First-principles data

With r2SCAN, we obtain for rhombohedral YAu2Sb (R3m, #160) a mean Bader charge (Y) of 1.83 e, a mean Bader charge (Au) of -0.80 e and a mean Bader charge (Sb) of -0.23 e.